Simulation summary

- SmCr₂Fe₄Sb₆ in Cmcm: PBE unit-cell volume (Z = 4) 955.8 Å³, volume per atom 18.38 Å³
- LiAuS in Cmme: r2SCAN+rVV10 unit-cell volume (12 atoms) 224.4 Å³
- YGe2 in P6/mmm: PBE cell volume (Z = 1) 65.91 Å³, volume per atom 21.97 Å³
- Ba₂SrMg in P4/mmm: r2SCAN volume of the conventional unit cell (4 atoms) 210.4 Å³